Compound; Space group; Method; Result
Ga₂Al₃BN₆; Cm; PET-MAD-S 1.6 (machine-learned potential); volume of the conventional unit cell (Z = 2) 238.5 Å³
Ca7NiGa16Se16S16; P2; r²SCANh; "volume of the conventional unit cell 1329 Å³; number of atoms in the cell 56"
TaMo6Cr; Cm; MACE-MPA-0 (machine-learned potential); volume of the conventional unit cell (48 atoms) 748.5 Å³
Zr₃GeO₈; P4̄3m; HSE06 hybrid DFT; "volume of the conventional unit cell 128.7 Å³; number of formula units Z 1"
Li2CdSiTe3Se; Cm; DFT (PBEsol); volume of the conventional unit cell (Z = 2) 446.3 Å³
KAlTe₂; I4/mcm; DFT (PBEsol); volume of the conventional unit cell (16 atoms) 499.2 Å³
SnGe3Si2N8; R-3m; PET-OMat-S (machine-learned potential); "volume of the conventional unit cell (hexagonal axes, 42 atoms) 426.8 Å³; volume per atom 10.16 Å³"
IO₂F; Cc; rVV10; volume of the conventional unit cell (Z = 4) 254.5 Å³
RbNaAl₂Si₂; P4mm; r2SCAN meta-GGA; volume of the conventional unit cell (6 atoms) 150.9 Å³
PtCoO₂; R3̄m; PET-OMat-S (machine-learned potential); "volume of the conventional unit cell (hexagonal axes) 126.0 Å³; number of atoms in the cell 12"
Sc₁₂ZrAl₃; P6̄m2; r2SCAN meta-GGA; "volume of the conventional unit cell 360.8 Å³; number of atoms in the cell 16; volume per atom 22.55 Å³"
Cs2Li2SeS; P4/nmm; HSE06 hybrid DFT; volume of the conventional unit cell (12 atoms) 331.9 Å³